Zn8TeS7 [F-43m] by MPB, on r2SCAN with the gap of HSE06 -> least pitch of two waveguides at 1550 nm 1791 nm